Calculated properties

[strained cells' levels (r2SCAN, without spin-orbit coupling)] LiTiPdIn (F-43m), temperature: 600, bands: hse06, carriers: holes, doping: 19: hole deformation potential = 0.6 eV